{"compound": "hexagonal CuPbSm", "space_group": "P63mc, hexagonal", "system": "hole-type charge carriers", "method": "r2SCAN + spin-orbit coupling", "remark": "The undoped crystal's own electrons and holes change the coefficient by 10 μV/K or more up to 10²⁰ per cm³ at 300 K, up to 10²⁰ at 600 K and up to 10²¹ at 900 K, and the second set's often at heavier doping and lower temperature too. Those values, of which some even have their sign reversed, hang on the overlap, and on giving electrons and holes the same relaxation time. r2SCAN can close a real gap. In the DFT code and without spin-orbit coupling, HSE06 gives these bands no gap", "Seebeck coefficient S at T = 300 K and doping concentration 1e+18 cm⁻³ [μV/K]": -20, "Seebeck coefficient S at T = 300 K and doping concentration 1e+19 cm⁻³ [μV/K]": -20, "Seebeck coefficient S at T = 300 K and doping concentration 1e+20 cm⁻³ [μV/K]": -19, "Seebeck coefficient S at T = 300 K and doping concentration 1e+21 cm⁻³ [μV/K]": 5}
{"compound": "Y3BiO6", "space_group": "R-3", "system": "holes", "method": "HSE06 + spin-orbit coupling", "Seebeck coefficient S at T = 300 K and doping concentration 1e+18 cm⁻³ [μV/K]": 690, "Seebeck coefficient S at T = 300 K and doping concentration 1e+19 cm⁻³ [μV/K]": 491, "Seebeck coefficient S at T = 300 K and doping concentration 1e+20 cm⁻³ [μV/K]": 293, "Seebeck coefficient S at T = 300 K and doping concentration 1e+21 cm⁻³ [μV/K]": 96}
{"compound": "monoclinic H4K2N2O2Si", "space_group": "P21/c, monoclinic", "system": "hole-type charge carriers", "method": "r2SCAN + spin-orbit coupling", "remark": "The holes are so heavy that they may hop rather than move in bands, which the calculation assumes", "Seebeck coefficient S at T = 300 K and doping concentration 1e+18 cm⁻³ [μV/K]": 789, "Seebeck coefficient S at T = 300 K and doping concentration 1e+19 cm⁻³ [μV/K]": 591, "Seebeck coefficient S at T = 300 K and doping concentration 1e+20 cm⁻³ [μV/K]": 393, "Seebeck coefficient S at T = 300 K and doping concentration 1e+21 cm⁻³ [μV/K]": 195}
{"compound": "tetragonal Ba5OSe4", "space_group": "I4, tetragonal", "system": "CB electrons", "method": "r2SCAN + spin-orbit coupling", "Seebeck coefficient S at T = 300 K and doping concentration 1e+18 cm⁻³ [μV/K]": -496, "Seebeck coefficient S at T = 300 K and doping concentration 1e+19 cm⁻³ [μV/K]": -306, "Seebeck coefficient S at T = 300 K and doping concentration 1e+20 cm⁻³ [μV/K]": -147, "Seebeck coefficient S at T = 300 K and doping concentration 1e+21 cm⁻³ [μV/K]": -33}
{"compound": "β-antimony trioxide", "system": "CB electrons", "method": "r2SCAN + spin-orbit coupling", "Seebeck coefficient S at T = 300 K and doping concentration 1e+18 cm⁻³ [μV/K]": -481, "Seebeck coefficient S at T = 300 K and doping concentration 1e+19 cm⁻³ [μV/K]": -286, "Seebeck coefficient S at T = 300 K and doping concentration 1e+20 cm⁻³ [μV/K]": -115, "Seebeck coefficient S at T = 300 K and doping concentration 1e+21 cm⁻³ [μV/K]": -30}
{"compound": "orthorhombic BiInTe", "space_group": "Pnma, orthorhombic", "system": "hole-type charge carriers", "method": "HSE06 + spin-orbit coupling", "Seebeck coefficient S at T = 300 K and doping concentration 1e+18 cm⁻³ [μV/K]": 455, "Seebeck coefficient S at T = 300 K and doping concentration 1e+19 cm⁻³ [μV/K]": 261, "Seebeck coefficient S at T = 300 K and doping concentration 1e+20 cm⁻³ [μV/K]": 108, "Seebeck coefficient S at T = 300 K and doping concentration 1e+21 cm⁻³ [μV/K]": 29}
{"compound": "tetragonal CuPSiZr", "space_group": "P4/nmm, tetragonal", "system": "CB electrons", "method": "r2SCAN + spin-orbit coupling", "remark": "The undoped crystal's own electrons and holes change the coefficient by 10 μV/K or more up to 10²¹ per cm³ at 300 K, up to 10²¹ at 600 K and up to 10²¹ at 900 K, and the second set's often at heavier doping and lower temperature too. Those values hang on the overlap, and on giving electrons and holes the same relaxation time. r2SCAN can close a real gap. HSE06 gives these bands no gap", "Seebeck coefficient S at T = 300 K and doping concentration 1e+18 cm⁻³ [μV/K]": -7, "Seebeck coefficient S at T = 300 K and doping concentration 1e+19 cm⁻³ [μV/K]": -7, "Seebeck coefficient S at T = 300 K and doping concentration 1e+21 cm⁻³ [μV/K]": -3}
{"compound": "orthorhombic sodium yttrium borohydride", "space_group": "Cmcm, orthorhombic", "system": "CB electrons", "method": "r2SCAN + spin-orbit coupling", "Seebeck coefficient S at T = 300 K and doping concentration 1e+18 cm⁻³ [μV/K]": -566, "Seebeck coefficient S at T = 300 K and doping concentration 1e+19 cm⁻³ [μV/K]": -368, "Seebeck coefficient S at T = 300 K and doping concentration 1e+20 cm⁻³ [μV/K]": -175, "Seebeck coefficient S at T = 300 K and doping concentration 1e+21 cm⁻³ [μV/K]": -47}